compound & symmetry & theory & energy separation between the two highest valence bands [eV] \\
\hline
orthorhombic LaSi2P6 & Cmc21 & DFT (r2SCAN) & 0.16 \\
trigonal SnAl2Na2O6 & P-31m & DFT (r2SCAN) & 0.00 \\
Mg6Bi3Sb & Cmc21 & r2SCAN+rVV10 & 0.05 \\
orthorhombic MgSrBaS3 & Pnma & r2SCAN+rVV10 & 0.05 \\
orthorhombic GaNa3Br4 & Cmmm & r2SCAN+rVV10 & 1.46 \\
tetragonal Sn4Au4Zr3 & I-42m & DFT (r2SCAN) & 0.40 \\
cubic HfAg3LiTe4 & P-43m & r2SCAN+rVV10 & 0.00 \\
tetragonal CuRbCs4O2Se & P4/mmm & r2SCAN+rVV10 & 0.00 \\
tetragonal PdLi2F6 & P42/mnm & DFT (r2SCAN) & 0.00 \\
monoclinic PbNa4Ge2Te6 & C2 & r2SCAN+rVV10 & 0.30 \\
beta-VNaO3 & - & DFT (r2SCAN) & 0.00 \\
monoclinic Pt3Zn2O8 & C2/m & DFT (r2SCAN) & 0.27 \\